## vanadium iridium gallium carbide V4IrGaC2 (P-6m2, No. 187)
r²SCAN results
unit cell volume (Z = 1): 92.32 Å³

## strontium cyanamide (SrCN2) (Pnma, No. 62)
r²SCAN+rVV10 results
unit cell volume (Z = 12): 805.4 Å³
volume per atom: 16.78 Å³

## intermetallic MgScCu4 (F-43m, No. 216)
DFT-LDA results
cell volume (24 atoms): 325.0 Å³

## intermetallic Ti2CoCuAl4 (R-3m, No. 166)
SevenNet-l3i5 (machine-learned potential) results
cell volume V (hexagonal axes, Z = 3): 337.1 Å³

## barium strontium lead sulfide Ba3Sr3Pb2S2 (P-4m2, No. 115)
GGA-PBE results
conventional cell volume: 408.8 Å³
number of atoms in the cell: 10

## La2CTe (R-3m)
r²SCAN+rVV10 results
unit-cell volume (hexagonal axes, 12 atoms): 322.8 Å³

## Re2Tc (R-3m)
r²SCAN results
volume of the unit cell (hexagonal axes): 131.0 Å³
number of atoms in the cell: 9
volume per atom: 14.55 Å³

## Ni7Au2 (P-62m)
GGA-PBEsol results
unit cell volume: 109.9 Å³
number of atoms in the cell: 9

## PrTiGe (P4/nmm)
r²SCAN results
unit cell volume (6 atoms): 138.8 Å³
volume per atom: 23.14 Å³

## olivine iron phosphate (Pnma, No. 62)
r²SCAN+U results
unit-cell volume (Z = 4): 275.5 Å³

## calcium zinc nitride Ca2ZnN2 (I4/mmm, No. 139)
GGA-PBE results
unit cell volume: 163.0 Å³
number of atoms in the cell: 10

## HfZr3Fe8 (R3m)
r²SCAN results
unit cell volume (hexagonal axes): 532.8 Å³
number of formula units Z: 3

## RbK2AsBr6 (R3, No. 146)
r²SCAN+rVV10 results
cell volume V (hexagonal axes, 30 atoms): 1093 Å³

## Y3CoO6 (Cmc21)
PBE+U results
volume of the unit cell: 539.2 Å³
number of formula units Z: 4
volume per atom: 13.48 Å³

## Ca2MgO2I2 (C2/m)
r²SCAN results
unit-cell volume: 323.7 Å³
number of atoms in the cell: 14

## rock-salt TiC (Fm-3m)
AM05 results
conventional cell volume (Z = 4): 79.21 Å³
volume per atom: 9.902 Å³

## Fe6CoRu2Rh2Ga (P2/m, No. 10)
r²SCAN results
volume of the conventional unit cell (12 atoms): 154.4 Å³
volume per atom: 12.87 Å³

## IrPtCu2 (P4mm)
r²SCAN results
cell volume V (4 atoms): 52.75 Å³

## intermetallic RbMgBi (P4/nmm, No. 129)
GGA-PBE results
cell volume V: 221.9 Å³
number of atoms in the cell: 6

## NiSe2 (Pa-3)
DFT-LDA results
unit cell volume: 193.9 Å³
number of atoms in the cell: 12
volume per atom: 16.16 Å³

## niobium tungsten carbide NbWC (P3m1, No. 156)
BEEF-vdW results
cell volume (3 atoms): 39.99 Å³

## manganese hafnium nitride MnHfN2 (P3m1, No. 156)
SCAN+rVV10 results
remark: doubtful: a missing or small moment may come from starting with too little spin, or none
unit cell volume: 43.01 Å³
number of formula units Z: 1
volume per atom: 10.75 Å³

## rubidium nickel tribromide (RbNiBr3) (P63/mmc, No. 194)
r²SCAN+rVV10 results
remark: not the ground state
unit-cell volume: 281.5 Å³
number of formula units Z: 2

## tungsten silver selenide W6AgSe8 (R-3, No. 148)
PET-OMat-S (machine-learned potential) results
volume of the unit cell (hexagonal axes): 951.2 Å³
number of formula units Z: 3